Crystal; Space group; Case; Functional; Remark; Result; lab value
strontium calcium lead selenide (SrCa₂PbSe₄); P2/m, no. 10; -; HSE06; -; "theoretical direct gap E_g^dir 2.95 eV; theoretical band gap including spin-orbit coupling 2.47 eV; theoretical E_g^dir (with SOC) 2.54 eV"; -
zinc telluride (ZnTe); -; -; LDA; -; E_f -0.4 eV/atom; formation enthalpy -117.6 kJ/mol, or -0.6094 eV/atom
cesium dysprosium zinc selenide (CsDyZnSe₃); Cmcm, no. 63; Ca on the Dy site (CaDy); r²SCAN+rVV10, against HSE06's band edges; 4f levels left out; "acceptor ionization energy ΔE_A from the valence band edge 0.41 eV; energy separation between the deepest defect level and the nearest band edge 0.41 eV"; -
Nd2Ti3O8Cl2; Pbcn; -; r2SCAN; -; electron band mass 15.00 m_0; -
NpSbTe₄; C2/m, no. 12; -; r²SCAN+rVV10; -; "average atomic basin volume of neptunium from Bader analysis 22.1 Å3; average atomic basin volume of antimony from Bader analysis 24.7 Å3; average atomic basin volume of tellurium from Bader analysis 40.7 Å3"; -
SiNBr; P2₁/c, no. 14; -; rev-vdW-DF2; -; theoretical direct gap E_g^dir 4.22 eV; -
LaSb₃O₉; Cmcm, no. 63; -; r2SCAN; -; "position of the strongest Raman peak 269 cm⁻¹; integrated intensity of the strongest Raman line as a percentage of the total 25; differential Raman cross section per unit volume of the strongest line 130 ×10⁻⁹ per cm per sr; combined scattering efficiency of all Raman-active modes 530 ×10⁻⁹ per cm per sr; orientationally averaged clamped-ion permittivity 3.92"; -
Ba₃Si₂B₆O₁₆; P1̄, no. 2; B-site vacancy (VB), site 2i at 0.48 0.09 0.25; r²SCAN with HSE06 band edges; further charges may be stable; "zero-phonon line energy E_ZPL for capture of an electron by the defect with charge -2 4.50 eV; relaxation energy for electron capture in charge state -2 1.31 eV; average vibrational quantum for electron capture by a centre of charge -2 89 meV; classical barrier for electron capture by multiphonon emission at a center of charge -2 1.93 eV; PL peak position for radiative electron capture by the -2 charge state 3.18 eV; PL FWHM (300 K, electron capture, initial charge -2) 0.83 eV"; -
C₃H₁₄AgClN₆OS₃; P1̄, no. 2; -; r²SCAN+rVV10; -; "electron DOS mass m_de 3.1 m_0; 300 K effective density of conduction-band states N_C 1.4e+20 per cm³; ΔE to next CB 0.25 eV; hole effective mass m_h* 5.4 m_0; m*_DOS,h 7.2 m_0; effective density of states in the valence band at 300 K 4.8e+20 per cm³"; -
hexagonal TiB₂(0001) with a monoclinic Pd₇Se₂(100) overlayer; -; -; r²SCAN+rVV10; -; "work of interfacial separation 4.55 J/m²; shortest interatomic distance across the interface 2.43 angstrom; Φ(Pd₇Se₂) − Φ(TiB₂) 0.15 eV"; -
strontium scandium sulfide (SrSc₂S₄); Pnma, no. 62; holes; HSE06 with spin–orbit coupling; -; "Seebeck coefficient at 600 K and a carrier concentration of 1e+18 cm⁻³ 590 μV K⁻¹; Seebeck coefficient at 600 K and a carrier concentration of 1e+19 cm⁻³ 393 μV K⁻¹; Seebeck coefficient at 600 K and a carrier concentration of 1e+20 cm⁻³ 208 μV K⁻¹; Seebeck coefficient at 600 K and a carrier concentration of 1e+21 cm⁻³ 86 μV K⁻¹"; -
Dy-Ag-Sn compound Dy₃Ag₄Sn₄; Immm, no. 71; -; r2SCAN; -; E_f -0.5 eV/atom; -